First-principles data

r²SCAN gives Nb2GaC in R-3m a volume of the unit cell (hexagonal axes) of 175.2 Å³ and a number of formula units Z of 3.
HSE gives Mo2Mn2VCo in C2/m a unit-cell volume of 147.1 Å³ and a number of atoms in the cell of 12.
GGA-PBEsol gives Cu7Si in Fm-3m a unit-cell volume (Z = 4) of 365.0 Å³ and a volume per atom of 11.41 Å³.
r²SCAN predicts that CaAu₂ in No. 74 has a unit cell volume of 268.0 Å³ and a number of atoms in the cell of 12.
rev-vdW-DF2 predicts that hafnium disulfide in No. 194 has a cell volume V (Z = 2) of 131.3 Å³ and a volume per atom of 21.88 Å³.
PET-OMat-S (machine-learned potential) gives Co₂NiRu₅ in No. 139 a cell volume V of 202.6 Å³, a number of formula units Z of 2 and a volume per atom of 12.66 Å³.
PET-OMat-S (machine-learned potential) predicts that La₂P in No. 58 has a unit cell volume of 199.8 Å³ and a number of atoms in the cell of 6.
GGA-PBEsol gives CsAg2Br2Cl in Ama2 a unit cell volume of 762.7 Å³ and a number of atoms in the cell of 24.